DFT results

compound	space group	theory	remark	result
cubic BaCrNbO6Sr	F-43m	r²SCAN	not the ground state	unit cell volume 508.0 Å³; number of formula units Z 4
hexagonal CNTaW	P-6	r²SCAN	-	cell volume (Z = 3) 135.4 Å³
ScTiNiCu	F-43m	r²SCAN	-	unit cell volume (Z = 4) 239.8 Å³; volume per atom 14.99 Å³
trigonal magnesium aluminum oxide (MgAl3O)	P3m1	r²SCAN	-	cell volume 287.2 Å³; number of atoms in the cell 20
Li6AsN	R-3m	GGA-PBEsol	-	cell volume V (hexagonal axes, Z = 3) 360.2 Å³; volume per atom 15.01 Å³
monoclinic ClKO3	P2_1/m	BLYP	-	unit cell volume (10 atoms) 197.9 Å³; volume per atom 19.79 Å³
monoclinic GeN8Si3Sn2	Cc	LDA	-	cell volume V 690.1 Å³; number of formula units Z 4
face-centered cubic Pd	-	r²SCAN	-	unit cell volume 59.92 Å³; number of atoms in the cell 4
orthorhombic C6H8MnN8O4	Pnnm	r2SCAN+rVV10	-	volume of the conventional unit cell 565.4 Å³; number of atoms in the cell 54; volume per atom 10.47 Å³
Sc3AlN4	R-3m	GGA-PBEsol	-	unit cell volume (hexagonal axes) 251.4 Å³; number of atoms in the cell 24
tetragonal tin telluride (SnTe2)	I-42d	SevenNet-l3i5+D3(BJ) (machine-learned potential)	-	volume of the conventional unit cell 425.2 Å³; number of formula units Z 4
trigonal HInSiSr	P-3m1	r2SCAN+rVV10	-	volume of the unit cell (8 atoms) 169.8 Å³
trigonal As2CsPTh2	P3m1	r2SCAN+rVV10	-	volume of the unit cell (6 atoms) 191.8 Å³; volume per atom 31.96 Å³
hexagonal magnesium ruthenium germanide (Mg2RuGe)	P6_3/mmc	r2SCAN+rVV10	-	volume of the unit cell 138.3 Å³; number of atoms in the cell 8; volume per atom 17.29 Å³
rhombohedral BrKLaN	R3m	AM05	-	cell volume V (hexagonal axes) 303.7 Å³; number of formula units Z 3; volume per atom 25.31 Å³
orthorhombic strontium cadmium oxide (Sr2CdO3)	Imm2	GGA-PBEsol	-	unit cell volume (Z = 2) 186.2 Å³; volume per atom 15.52 Å³